DFT-PBEsol run on BiTiBa₂Se₆ (space group #148) finished: volume of the conventional unit cell (hexagonal axes, 30 atoms) = 844.2 Å³
WC run on AlGa₂P₃ (space group #8) finished: volume of the conventional unit cell (Z = 4) = 494.4 Å³
r2SCAN+SOC run on AlGa₂SbTe₃ (space group #8) finished: volume of the conventional unit cell = 440.6 Å³, number of formula units Z = 2
vdW-DF-cx run on ZnSrCs₂I₂Br₄ (space group #139) finished: volume of the conventional unit cell = 730.8 Å³, number of atoms in the cell = 20, volume per atom = 36.54 Å³
revPBE run on InBeAs (space group P63/mmc) finished: volume of the conventional unit cell (Z = 2) = 129.3 Å³, volume per atom = 21.55 Å³
DFT-PBEsol run on Bi₄Ga₃InBa₄ (space group #156) finished: volume of the conventional unit cell = 401.2 Å³, number of atoms in the cell = 12, volume per atom = 33.44 Å³
PET-OMat-S (machine-learned potential) run on LiMgPdSn-type CoFeVSi finished: volume of the conventional unit cell = 180.6 Å³, number of atoms in the cell = 16
DFT (r2SCAN) run on CuYSe₂ (space group #156) finished: volume of the conventional unit cell (Z = 1) = 92.29 Å³
hybrid DFT (HSE06) run on calcium titanium trioxide (space group #167) finished: volume of the conventional unit cell (hexagonal axes) = 333.9 Å³, number of formula units Z = 6, volume per atom = 11.13 Å³
DFT-PBE run on hafnium(I) chloride (space group #166) finished: volume of the conventional unit cell (hexagonal axes, Z = 6) = 298.8 Å³
DFT (r2SCAN) run on PdRb₂P₂ (space group #63) finished: volume of the conventional unit cell (Z = 4) = 579.0 Å³, volume per atom = 28.95 Å³
DFT (r2SCAN) run on ThMn2GaGe (space group P4/nmm) finished: volume of the conventional unit cell = 190.6 Å³, number of atoms in the cell = 10
HISS+SOC run on YZr2Cu (space group P4mm) finished: volume of the conventional unit cell (Z = 1) = 91.42 Å³
r2SCAN+D3(BJ) run on titanium(II) selenide (space group #67) finished: volume of the conventional unit cell (Z = 4) = 144.6 Å³
DFT-PBEsol run on magnesium telluride (space group #216) finished: volume of the conventional unit cell = 267.2 Å³, number of atoms in the cell = 8
DFT (r2SCAN) run on MoTiN₂ (space group #58) finished: volume of the conventional unit cell = 78.37 Å³, number of formula units Z = 2, volume per atom = 9.796 Å³